First-principles data

BEEF-vdW run on Hf2O (P-3m1) finished: conventional cell volume (3 atoms) = 46.66 Å³
DFT (PBEsol) run on tetragonal RbHS (I4mm, tetragonal) finished: unit cell volume (Z = 2) = 168.0 Å³